Simulation summary

- ilmenite-type O3SnTi: HSE06 with spin-orbit coupling where it matters, at 300 K HSE06 density-of-states hole mass mdh 0.48 m_e